Computed values

According to DFT-r2SCAN, SrNb5Se8 (C2/m) has an E above hull of 110 meV/atom, a cohesive energy of 4.99 eV per atom, a D(EF) of 0.25 per eV per atom, a γ_bare of 8.4 mJ/(mol K²) and a ρ_calc of 6.68 g cm⁻³.
According to DFT-r2SCAN, Hf4Ni3Ir (Pmm2) has an E above hull of 12 meV/atom, a cohesive energy of 6.44 eV per atom, a D(EF) of 0.62 per eV per atom, a γ_bare of 11.76 mJ/(mol K²), a ρ_calc of 13.56 g cm⁻³ and a formation energy E_f calculated with spin–orbit coupling (SOC) of -0.636 eV per atom.
According to r2SCAN+rVV10, PdPS4 (P-1) has an E above hull of 118 meV/atom, a cohesive energy of 3.58 eV per atom, a D(EF) of 0.57 per eV per atom, a γ_bare of 8.04 mJ/(mol K²) and a ρ_calc of 3.09 g cm⁻³.
According to DFT-r2SCAN, SrCa2LaRu (P4/mmm) has an E above hull of 80 meV/atom, a cohesive energy of 3.29 eV per atom, a D(EF) of 0.80 per eV per atom, a γ_bare of 9.40 mJ/(mol K²) and a ρ_calc of 3.71 g cm⁻³.
According to DFT-r2SCAN, Y2Pd2Si3 (Cmcm) has an E above hull of 30 meV/atom, a cohesive energy of 5.31 eV per atom, a D(EF) of 0.42 per eV per atom, a γ_bare of 7.00 mJ/(mol K²) and a ρ_calc of 6.25 g cm⁻³.
According to DFT-r2SCAN, Cu4(PO4)3 (C2/c) has an E above hull of 47 meV/atom, a cohesive energy of 4.77 eV per atom, a D(EF) of 0.24 per eV per atom, a γ_bare of 10.8 mJ/(mol K²) and a ρ_calc of 4.21 g cm⁻³.
According to DFT-r2SCAN, Ca3Pd8In (R3m) has an E above hull of 37 meV/atom, a cohesive energy of 4.10 eV per atom, a D(EF) of 0.42 per eV per atom, a γ_bare of 11.8 mJ/(mol K²) and a ρ_calc of 8.16 g cm⁻³.
According to DFT-r2SCAN, LaTiIr2Zn (I-4m2) has an E above hull of 60 meV/atom, a cohesive energy of 5.60 eV per atom, a D(EF) of 0.48 per eV per atom, a γ_bare of 5.65 mJ/(mol K²), a ρ_calc of 11.01 g cm⁻³ and a formation energy E_f calculated with spin–orbit coupling (SOC) of -0.720 eV per atom.